r2SCAN+rVV10 and r2SCAN predicts that rhombohedral PbSb₂Te₄ (R3̄m, rhombohedral) has a Fröhlich coupling constant α for electrons of 0.277, an electron polaron binding energy of 4.3 meV, an electron polaron mass of 0.14 m_0, a dimensionless Fröhlich hole–phonon coupling constant of 0.273, a binding energy of the hole polaron of 4.2 meV and a polaron mass for holes of 0.14 m_0.
DFT (r2SCAN) gives monoclinic CsLiSO₃·2H₂O (Cm, monoclinic) a Fröhlich coupling constant α for electrons of 6.01, a dimensionless Fröhlich hole–phonon coupling constant of 11.8 and an average energy of the polar longitudinal-optic modes of 36 meV.
DFT (r2SCAN) gives SrScSi4N7 (P63mc) a Fröhlich coupling constant α for electrons of 1.99, an electron polaron binding energy of 148 meV, a dimensionless Fröhlich hole–phonon coupling constant of 3.02, a binding energy of the hole polaron of 227 meV and an average energy of the polar longitudinal-optic modes of 72 meV.
DFT (r2SCAN) gives Bi6ZnO8(SO4)2 (C2) a Fröhlich coupling constant α for electrons of 3.05, an electron polaron binding energy of 139 meV, an electron polaron mass of 1.4 m_0, a dimensionless Fröhlich hole–phonon coupling constant of 6.43 and an average energy of the polar longitudinal-optic modes of 44 meV.
r2SCAN+rVV10 and r2SCAN predicts that trigonal CaCd₂Sb₂ (P3̄m1, trigonal) has a Fröhlich coupling constant α for electrons of 0.296, an electron polaron binding energy of 6.5 meV, an electron polaron mass of 0.14 m_0, a dimensionless Fröhlich hole–phonon coupling constant of 0.363, a binding energy of the hole polaron of 8.0 meV and a polaron mass for holes of 0.27 m_0.
DFT (r2SCAN) gives CaSiTeO6 (P312) a Fröhlich coupling constant α for electrons of 2.11, an electron polaron binding energy of 160 meV, an electron polaron mass of 0.87 m_0 and an average energy of the polar longitudinal-optic modes of 74 meV.
DFT (r2SCAN) gives Cd3(BO3)2 (Pnnm) a Fröhlich coupling constant α for electrons of 1.88, an electron polaron binding energy of 102 meV, an electron polaron mass of 0.54 m_0, a dimensionless Fröhlich hole–phonon coupling constant of 3.88, a binding energy of the hole polaron of 219 meV and a polaron mass for holes of 4.6 m_0.
r2SCAN+rVV10 and r2SCAN predicts that monoclinic Cu₂Ga₂Te₃Se (C2, monoclinic) has a Fröhlich coupling constant α for electrons of 0.087, an electron polaron binding energy of 2.3 meV, an electron polaron mass of 0.080 m_0, a dimensionless Fröhlich hole–phonon coupling constant of 0.178, a binding energy of the hole polaron of 4.7 meV and an average energy of the polar longitudinal-optic modes of 26 meV.